At the r2SCAN shifted to the HSE06 gap level, BiSc2NpO8 (Cmmm) shows a computed absorption onset relative to the band gap of 0.00 eV, a direct-transition absorption onset at α = 10 × 10⁴ cm⁻¹ of 1.13 eV, a direct contribution to the absorption coefficient at 589 nm of 0.00 per μm and an ideal PCE at 0.5 μm absorber thickness (direct transitions only) of 27.4 %.